La4Pt5Au2 (P2/m) | r²SCAN | energy above the convex hull: 14 meV/atom | cohesive energy (E_coh): 5.74 eV per atom | N(EF): 0.42 per eV per atom | γ_bare: 10.8 mJ/(mol K²) | ρ_calc: 12.42 g/cm^3 | formation energy E_f calculated with spin–orbit coupling (SOC): -1.074 eV per atom
Hf6GeSb2 (P-62m) | r²SCAN | energy above the convex hull: 0.0 meV/atom | cohesive energy (E_coh): 5.84 eV per atom | N(EF): 0.30 per eV per atom | γ_bare: 6.30 mJ/(mol K²) | ρ_calc: 12.2 g/cm^3 | formation energy E_f calculated with spin–orbit coupling (SOC): -0.609 eV per atom
Co4Pd (Immm) | PBEsol+DMFT | electronic heat capacity coefficient: 122.05 mJ/(mol K²)
LaCe2Pd4Si4 (Immm) | r²SCAN | energy above the convex hull: 0.0 meV/atom | cohesive energy (E_coh): 5.23 eV per atom | N(EF): 0.72 per eV per atom | γ_bare: 18.6 mJ/(mol K²) | ρ_calc: 7.19 g/cm^3